First-principles data

## Pd₃Bi (I4/mmm, #139)
r²SCAN results
width of hyperbolic range: 0.00 eV
mean interband ε2 from 800 to 2500 nm: 42

## RhSn (P6/mmm, #191)
r²SCAN results
width of hyperbolic range: 0.91 eV
mean interband ε2 from 800 to 2500 nm: 11

## La₂Cu₄GaAl₃ (P-4m2, #115)
r²SCAN results
width of hyperbolic range: 0.00 eV
mean interband ε2 from 800 to 2500 nm: 32

## BaAu6Sn2 (P4/mmm)
r²SCAN results
width of hyperbolic range: 0.00 eV
mean interband ε2 from 800 to 2500 nm: 35